Simulation summary

When TaNb5N6 (P3m1) is calculated with r2SCAN, the cell volume is 157.2 Å³ and the number of formula units Z is 1.

When Cs3NiO4 (P21/m) is calculated with r2SCAN+rVV10, the cell volume (16 atoms) is 356.2 Å³.

We ran r2SCAN on TiReSi4 (Cmmm) and found that its cell volume (12 atoms) is 159.4 Å³ and its volume per atom is 13.28 Å³.

When TiCoCuSn (F-43m) is calculated with PET-OMat-S (machine-learned potential), the cell volume (16 atoms) is 232.3 Å³.

When Nb2Co2Al (Immm) is calculated with SevenNet-0 (machine-learned potential), the cell volume (Z = 2) is 147.5 Å³ and the volume per atom is 14.75 Å³.

We ran r2SCAN on SrY2Zn3 (P4/mmm) and found that its cell volume is 147.3 Å³ and its number of formula units Z is 1.

When Cu3Au-type TaIr3 is calculated with SCAN, the cell volume (Z = 1) is 57.12 Å³ and the volume per atom is 14.28 Å³.

We ran HSE06 on CsRbK2ZnSb2 (R3m) and found that its cell volume (hexagonal axes) is 1007 Å³, its number of formula units Z is 3 and its volume per atom is 47.97 Å³.